Simulation summary

Crystal  Symmetry  Functional  Result
Ag₂F₅  P1̄, #2  PBEsol  lattice constant a 5.918 Å; b 5.929 Å; lattice constant c 7.445 Å
K₄Cu₂SbBi  Amm2, #38  r2SCAN  lattice constant a 6.305 Å; b 10.64 Å; lattice constant c 7.933 Å; mass per unit volume 3.834 g/cm3; average distance from each atom to its closest neighbor 3.022 Å; mean separation ⟨d⟩ between copper and its 3 closest neighbors 2.620 Å